{"compound": "MgBe3Se4", "space_group": "P-43m", "method": "PET-OMAD-S (machine-learned potential)", "bulk modulus B [GPa]": 67}
{"compound": "amorphous Mg29Zn29Ga23Hf19 oxide", "method": "r2SCAN+rVV10", "remark": "a learned potential made the glass", "specific heat capacity in the harmonic approximation at 100 K [kJ/(kg K)]": 0.188, "specific heat capacity in the harmonic approximation at 150 K [kJ/(kg K)]": 0.284, "specific heat capacity in the harmonic approximation at 200 K [kJ/(kg K)]": 0.358, "specific heat capacity in the harmonic approximation at 250 K [kJ/(kg K)]": 0.414, "specific heat capacity in the harmonic approximation at 300 K [kJ/(kg K)]": 0.454, "specific heat capacity in the harmonic approximation at 400 K [kJ/(kg K)]": 0.504}
{"compound": "Ir3Si2", "space_group": "P-3m1", "system": "neutral Si vacancy, Si-rich", "method": "r2SCAN meta-GGA", "unrelaxed formation energy E_f [eV]": 3.94, "change in total magnetic moment [Bohr magnetons]": 0.0}
{"compound": "HfCrB4", "space_group": "Cmmm", "method": "r2SCAN meta-GGA", "maximum on-site magnetic moment [Bohr magnetons]": 1.20, "μ0M [T]": 0.00, "magnitude of the spin polarization at the Fermi level [%]": 0.00, "energy gain of the FM state over the most stable alternative spin configuration [meV per magnetic atom]": -15}
{"compound": "CrGa(10-11) slab", "space_group": "R-3m", "system": "terminated by Cr over 2 Ga", "method": "r2SCAN meta-GGA", "work function Φ [eV]": 4.38}
{"compound": "Li8As2Po", "space_group": "Immm", "method": "r2SCAN shifted to the HSE06 gap", "long-wavelength limit of the optical refractive index n∞": 2.67, "optical dielectric constant": 7.14, "RI at 589 nm": 2.97, "optical birefringence (λ → ∞)": 0.100, "589 nm birefringence": 0.178, "direct absorption onset at α = 1 μm⁻¹ [eV]": 2.53}
{"compound": "Ba6Pd2HBr3", "space_group": "C2/m", "method": "r2SCAN+rVV10", "ρλ product along the least favorable axis [×10⁻¹⁶ Ω m²]": 72.2}
{"compound": "PaSBr3", "space_group": "C2/m", "method": "r2SCAN+rVV10", "Vzz(Pa) [×10²¹ V/m²]": -33.6, "electric field gradient asymmetry η at the protactinium nucleus": 0.21, "Vzz(S) [×10²¹ V/m²]": 1.46, "electric field gradient asymmetry η at the sulfur nucleus": 0.43, "magnitude of CQ(S) [MHz]": 2.44, "maximum sulfur nuclear quadrupole resonance (NQR) frequency [MHz]": 1.26}